[r2SCAN+rVV10] tungsten ditelluride (space group P-6m2): electron affinity of the monolayer = 3.70 eV, layer height h from lowest to highest nucleus = 3.60 Å, relaxation strain of the exfoliated layer = -0.2 %, layer-to-layer distance in the crystal = 7.23 Å, shortest interlayer contact = 4.10 Å
[r2SCAN+rVV10] MnAt2 (space group P-3m1): electron affinity of the monolayer = 3.34 eV, layer height h from lowest to highest nucleus = 3.46 Å, relaxation strain of the exfoliated layer = 0.0 %, layer-to-layer distance in the crystal = 7.01 Å, shortest interlayer contact = 4.31 Å
[r2SCAN+rVV10] SrPb2O2Cl2 (space group C2/m): electron affinity of the monolayer = 2.90 eV, layer height h from lowest to highest nucleus = 3.91 Å, layer-to-layer distance in the crystal = 6.39 Å, shortest interlayer contact = 3.58 Å
[r2SCAN+rVV10] SiSb (space group C2/m): electron affinity of the monolayer = 3.78 eV, layer height h from lowest to highest nucleus = 4.99 Å, layer-to-layer distance in the crystal = 7.32 Å, shortest interlayer contact = 3.86 Å